Calculated properties

We ran r2SCAN+U on Bi2MnF12 in P1 and found that its avg. Bader vol. (Bi) is 14.4 Å³, its avg. Bader vol. (Mn) is 6.3 Å³ and its avg. Bader vol. (F) is 13.8 Å³.